## Fe2Ge2Nd (I4/mmm)
Meep, on r2SCAN results
wire-grid extinction ratio at 365 nm: 25.9 dB
wire-grid transmittance at 365 nm: 66 %